Computed values

diyttrium triselenide (C2/m, No. 12) was studied in r2SCAN+rVV10 shifted to the HSE06 gap, where its RI (long-wavelength limit) equals 2.52, its ε∞ equals 6.36, its n(589 nm) equals 2.75, its long-wavelength Δn equals 0.039, its birefringence at 589 nm equals 0.045 and its direct optical absorption onset E_onset at 1 μm⁻¹ equals 2.87 eV.
Bi10Se3 (R-3m, No. 166) was studied in r2SCAN+rVV10, where its magnetic moment equals 0.0 μ_B/atom.
Fe2CoCuBe4 (P4/mmm, No. 123) was studied in phonons alone in PBEsol, with the spins held in order, at 300 K, where its electron-phonon resistivity ρe-ph at T = 300 K equals 20.05 micro-ohm cm and its mean free path of conduction electrons at 300 K limited by lattice vibrations alone equals 6.8 nm.
Within DFT (PBEsol), MnAu (P4/mmm, No. 123) is found to have a density of states within about 0.4 eV of the Fermi energy of 0.594 states/eV per atom, a highest Γ-point phonon frequency of the simulation cell of 197.6 cm-1 and a maximum local spin moment of 3.848 Bohr magnetons. When it is measured, the ordered moment is 3.5 μB (distorted CsCl type, for Mn).